Simulation summary

* monoclinic PdCu (space group C2/m): DFT (PBEsol) lowest optical phonon at the zone centre (negative if imaginary) 87.01 cm⁻¹
* tetragonal Hg2Mg2Se3Te (space group P-4m2), (100) in-plane biaxial strain of +0.8%: PET-MAD-S 1.6 (machine-learned potential) lowest optical phonon at the zone centre (negative if imaginary) 18.91 cm⁻¹
* monoclinic ScGa2AlSb4 (space group C2/m): MACE-MPA-0 (machine-learned potential) lowest optical phonon at the zone centre (negative if imaginary) 27.66 cm⁻¹
* monoclinic In2GaAlTe4 (space group C2): r2SCAN meta-GGA lowest optical phonon at the zone centre (negative if imaginary) 22.83 cm⁻¹
* W2Si (space group I4/mcm): HSE06 hybrid DFT lowest optical phonon at the zone centre (negative if imaginary) 104.3 cm⁻¹
* Mg2HgSn (space group Fm-3m): vdW-DF2 lowest optical phonon at the zone centre (negative if imaginary) 56.45 cm⁻¹
* hexagonal Mg3BN3 (space group P6_3/mmc), (0001) in-plane biaxial strain of -3%: DFT (PBEsol) lowest optical phonon at the zone centre (negative if imaginary) 47.30 cm⁻¹
* tetragonal Pb6CdTe7 (space group I4/mmm): PET-OMAD-S (machine-learned potential) lowest optical phonon at the zone centre (negative if imaginary) -34.36 cm⁻¹
* orthorhombic LiSi2P3 (space group Imm2), shear strain of +1.5% between the [001] and [100] directions: r2SCAN meta-GGA lowest optical phonon at the zone centre (negative if imaginary) 100.1 cm⁻¹
* orthorhombic CdZn3S2Se2 (space group Pmm2): DFT (PBEsol) lowest optical phonon at the zone centre (negative if imaginary) 47.54 cm⁻¹
* TaNO (space group C2/m), -4.5% uniaxial strain along [001]: r2SCAN+D3(BJ) lowest optical phonon at the zone centre (negative if imaginary) 49.62 cm⁻¹, mean electronic relative permittivity 6.798, long-wavelength refractive index (mean over directions) 2.607
* rhombohedral Pd3O8 (space group R-3), keeping the Ni3O8 lattice: r2SCAN meta-GGA lowest optical phonon at the zone centre (negative if imaginary) 62.49 cm⁻¹
* cubic ZnO (space group F-43m), uniaxial ε_[110] = -2.4%, ε_⊥ = 0: HSE06 hybrid DFT lowest optical phonon at the zone centre (negative if imaginary) 401.9 cm⁻¹
* monoclinic PNO2F6 (space group C2/m), at a pressure of 2 GPa: r2SCAN+D3(BJ) lowest optical phonon at the zone centre (negative if imaginary) 57.84 cm⁻¹
* chalcopyrite AgGaS2: HSE06 hybrid DFT lowest optical phonon at the zone centre (negative if imaginary) 40.52 cm⁻¹
* FeNiZn4Cd2 (space group P4/mmm): MACE-MPA-0 (machine-learned potential) lowest optical phonon at the zone centre (negative if imaginary) 43.89 cm⁻¹